Simulation summary

Calculations on In on the Si site (InSi) in zinc-blende Ge<sub>0.5</sub>Si<sub>0.5</sub> (#216) with the study of a defect (r²SCAN, against HSE06's band edges) yield a ΔH<sub>f</sub> of the defect at E<sub>F</sub> = E<sub>VBM</sub> + E<sub>g</sub>/2 in its most favorable growth limit of 0.75 eV.